Simulation summary

Q: What does r2SCAN meta-GGA give for monoclinic indium gallium oxide (InGaO) (#14)?
A: The mass per unit volume is 5.79 g/cc, the atomization energy per atom is 3.86 eV/atom and the DOS at the Fermi level is 0.10 per eV per atom.

Task: estimate the r2SCAN meta-GGA result for tetragonal calcium lanthanum silicide (CaLa3Si8) (#115).
Answer: interband part of Im ε(ω) at a photon energy of 0.5 eV 68, interband part of Im ε(ω) at a photon energy of 0.75 eV 35, interband part of Im ε(ω) at a photon energy of 1 eV 27, interband part of Im ε(ω) at a photon energy of 1.25 eV 25, interband part of Im ε(ω) at a photon energy of 1.5 eV 23 and interband part of Im ε(ω) at a photon energy of 2 eV 18

Q: What does HSE06 hybrid DFT give for CuMg2AlSe4 (I-42m)?
A: The calculated direct gap Eg^dir is 2.76 eV and the calculated band-gap energy (incl. SOC) is 2.71 eV.

Task: estimate the r2SCAN+rVV10 result for tetragonal SnGa4Sb2Se (#121).
Answer: calculated direct gap Eg^dir 0.35 eV

Task: estimate the HSE06 hybrid DFT result for monoclinic tantalum palladium sulfide (Ta4Pd3S16) (#12).
Answer: calculated band gap 0.00 eV

Q: What does r2SCAN+rVV10 give for orthorhombic cobalt tantalum telluride (CoTaTe5) (#63)?
A: The product of resistivity and electron mean free path along the least favourable axis is 53.8 ×10⁻¹⁶ Ω m².

Task: estimate the r2SCAN meta-GGA result for a single manganese impurity atom in tetragonal ScSbSe (#129) (remark: it replaces Sc; with a chemical potential of -2.24 eV for the replaced atom).
Answer: heat of solution ΔH_sol from the pure element -0.10 eV

Task: estimate the r2SCAN+rVV10 result for monoclinic Ba-Pd-Pt compound Ba4PdPt (#15).
Answer: total spin moment M_spin with spin–orbit coupling (SOC) 0.42 μB per formula unit

Task: estimate the DFT (PBEsol) result for orthorhombic In-Zn compound In7Zn5 (#25) (remark: doubtful).
Answer: electronic density of states near the Fermi level (within about 0.4 eV) 0.411 states/eV per atom

Q: What does r2SCAN meta-GGA give for monoclinic SrRhP2O8 (#12)?
A: The effective electron mass in the b direction is 2.7 m_0.

Q: What does r2SCAN meta-GGA give for In12GaBi3 (P4/mmm)?
A: The N(EF) is 0.48 per eV per atom.

Task: estimate the DFT (PBEsol) result for rhombohedral lead cadmium telluride (PbCd6Te7) (#160).
Answer: volume 35.8 Å3/atom

Task: estimate the G0W0@r2SCAN (with r2SCAN's spin-orbit coupling added) result for rhombohedral lithium indium selenide (LiIn5Se8) (#166).
Answer: calculated G0W0+SOC direct band gap 0.83 eV and calculated G₀W₀+SOC gap difference Eg(direct) − Eg(fundamental) 0.02 eV

Task: estimate the r2SCAN meta-GGA result for Ga2O3 (C2/m).
Answer: volume 11.1 Å3/atom

Q: What does HSE06 hybrid DFT give for orthorhombic In4NAs3 (#25)?
A: The electronic density of states near the Fermi level (within about 0.2 eV) is 0.018 states/eV per atom.

Task: estimate the r2SCAN meta-GGA result for orthorhombic scandium tantalum ruthenium boride (ScTa2Ru5B2) (#65).
Answer: unscreened free-carrier plasma energy ħω_p 2.56 eV, minimum unscreened plasma energy over polarizations 2.28 eV, first (lowest) plasmon energy 22.56 eV, solar energy absorption of an opaque layer 48 %, visible light transmission (VLT) through a 10 nm film 14 % and width of the photon-energy range with hyperbolic dispersion 0.00 eV